{"compound": "C23H30O9", "space_group": "P1", "method": "r²SCAN+rVV10", "hole eff. mass (19° from [1−1−1]) [m_0]": 14, "mh* (20° from b*) [m_0]": 36}
{"compound": "CaCo3V4O12", "space_group": "P1", "method": "r²SCAN+U", "mh* (31° from b*) [m_0]": 2.6, "hole effective mass at 7° from the c axis [m_0]": 14}
{"compound": "CsCuZnSe2", "space_group": "Cmme", "method": "r²SCAN+rVV10", "hole effective mass along the a axis [m_0]": 1.1, "hole effective mass along the b axis [m_0]": 1.5, "c-axis hole effective mass [m_0]": 5.3}
{"compound": "CsRuInH6", "space_group": "P312", "method": "r²SCAN", "hole effective mass mh* in the (001) plane [m_0]": 5.2}
{"compound": "Fr3PbHg2F9", "space_group": "P-3m1", "method": "r²SCAN", "hole effective mass mh* in the (001) plane [m_0]": 0.81, "c-axis hole effective mass [m_0]": 0.85}
{"compound": "Co5(TeO3)4Cl2", "space_group": "C2/c", "method": "r²SCAN+U+rVV10", "hole effective mass along the b axis [m_0]": 4.9, "hole effective mass mh* at 10° from the (001) normal [m_0]": 21}
{"compound": "C10H10O4S2", "space_group": "P-1", "method": "r²SCAN+rVV10", "hole eff. mass (16° from [01−1]) [m_0]": 0.86, "hole eff. mass (11° from [011]) [m_0]": 2.2, "hole eff. mass (4° from bc-plane normal) [m_0]": 10}
{"compound": "Sr2ZnSbAs", "space_group": "P21/m", "method": "r²SCAN+rVV10", "hole effective mass along the b axis [m_0]": 0.095, "hole effective mass mh* at 5° from the (001) normal [m_0]": 0.64, "mh at 5° to [100] [m_0]": 0.91}
{"compound": "C11H17F3N2O2", "space_group": "P-1", "method": "r²SCAN+rVV10", "mh at 11° to [100] [m_0]": 1.9, "mh* (11° from b*) [m_0]": 4.5}
{"compound": "RbCdAs", "space_group": "P63/mmc", "method": "r²SCAN+rVV10", "hole effective mass mh* in the (001) plane [m_0]": 0.27, "c-axis hole effective mass [m_0]": 4.7}
{"compound": "Mg4MnSe5", "space_group": "C2/m", "method": "r²SCAN", "hole effective mass along the b axis [m_0]": 0.40, "hole effective mass along the a axis [m_0]": 1.7, "hole effective mass perpendicular to the ab plane [m_0]": 4.2}
{"compound": "BiAlO3", "space_group": "R3m", "method": "r²SCAN", "hole effective mass mh* in the (001) plane [m_0]": 1.4, "c-axis hole effective mass [m_0]": 2.4}